Simulation summary

1. SiN$_{3}$Cl [P2$_{1}$/m]: WC hole eff. mass (directional harmonic avg.) 1.356 m0
2. MnTa2S6 [P-1]: r²SCAN+rVV10 net magnetization 0.00 μB/atom
3. Ba$_{2}$Si (dibarium silicide) [Pnma], (001)-oriented surface: DFT-r2SCAN surface formation energy 0.45 J/m2
4. TiIr2 [C2/m]: DFT-r2SCAN V/N 14.5 Å³ per atom
5. PrCuO2 [R-3m], holes: r²SCAN + spin-orbit coupling thermoelectric power at 900 K and a carrier density of 1e+18 cm⁻³ 911 μV/K, thermoelectric power at 900 K and a carrier density of 1e+19 cm⁻³ 713 μV/K, thermoelectric power at 900 K and a carrier density of 1e+20 cm⁻³ 515 μV/K, thermoelectric power at 900 K and a carrier density of 1e+21 cm⁻³ 319 μV/K
6. V$_{2}$PaBa$_{3}$O$_{9}$ [Cm]: r²SCAN+U net magnetization 0.20 μB/atom
7. CuCeGe [P6$_{3}$/mmc]: DFT-r2SCAN pressure dependence ∂ν$_{i}$/∂P of the highest-frequency vibration 4.9 cm-1/GPa, −∂ln ν/∂ln V for the topmost phonon mode 1.76, minimum of −∂ln ω$_{i}$/∂ln V over modes with ω$_{i}$ ≥ 50 cm-1 -2.5, modulus of volume elasticity 78 GPa
8. Ca2AgZn2P3 [P63/mmc]: DFT-r2SCAN interband imaginary permittivity ε″ at 3 eV 18, interband imaginary permittivity ε″ at 5 eV 9.0
9. Ba2MnTiO6 [R-3m]: r²SCAN+U m$_{e}$* (DOS) 10 m0, effective density of states at the conduction band edge at 300 K 8.4e+20 cm⁻³, spacing of the two lowest conduction bands in the spin channel of the CBM 0.00 eV, effective mass of a hole (m*$_{h}$) 3.3 m0, density-of-states mass m$_{d}$* for holes 3.0 m0, effective DOS N$_{v}$ (T = 300 K) 1.3e+20 cm⁻³
10. Sn$_{3}$Pd$_{12}$Zr [P4/mmm]: DFT-r2SCAN CIELAB lightness 84, colour parameter a* -2, CIELAB yellow-blue coordinate b* 3, chroma C* 3
11. Sc$_{2}$TeSe$_{2}$ [Immm], 300 K: r²SCAN+rVV10 κ$_{lat}$ (a axis) 7.2 W/m·K, b-direction phonon thermal conductivity k$_{ph}$ 7.8 W/m·K, κ$_{ph}$ ∥ c 4.6 W/m·K
12. Ti$_{2}$SiC [P4/mmm]: SevenNet-l3i5 (machine-learned potential) lowest zone-center optical phonon frequency (negative if imaginary) -196.2 1/cm